Calculated properties

We ran r2SCAN+rVV10 on antimony-121 Mössbauer spectra of GeSb4Sn5 in #139 and found that its mean IS (vs. InSb) is -1.36 mm/s.
When AsK2Mg2P in #99 is calculated with r2SCAN+rVV10, the in-plane (ab) electron effective mass is 0.21 m_e and the electron effective mass along c is 0.24 m_e.
We ran HSE06 on Si_Mo in 2H-molybdenum disulphide in #194 and found that its zero-phonon energy for hole capture at a centre of charge -2 is 0.84 eV, its structural relaxation energy after a defect of charge -2 captures a hole is 0.06 eV, its luminescence band maximum for radiative capture of a hole by the defect with charge -2 is 0.78 eV and its emission FWHM at 300 K for hole capture in charge state -2 is 0.13 eV.
When BeP3SbSi2Zn in #1 is calculated with LC-ωPBE, the volume per atom is 18.9 Å^3/atom.
When Cu2Na2PaSe4 in #12 is calculated with r2SCAN, the hull distance is 32 meV atom⁻¹, the atomization energy per atom is 4.05 eV/atom, the mass density is 5.82 g/cc and the E_form (SOC) is -1.111 eV/atom.
We ran MS-PBEl on B19 MoRh (+3% shear strain between [100] and [001]) and found that its D(E) averaged from about 0.2 eV below to about 0.2 eV above EF is 0.732 states/eV per atom, its avg. Fermi velocity vF is 5.169 10⁵ m/s, its strain energy Es is 5.325 meV atom⁻¹ and its τ is 3.951 GPa.
When CaSrTe2 in #166 is calculated with r2SCAN+rVV10, the average frequency weighted by the Sr partial VDOS is 109 cm⁻¹, the average frequency weighted by the Ca partial VDOS is 155 cm⁻¹ and the average frequency weighted by the Te partial VDOS is 92 cm⁻¹.
When Ag3Au8Sr in #8 is calculated with HISS, the D(E) averaged from about 0.4 eV below to about 0.4 eV above EF is 0.196 states/eV per atom.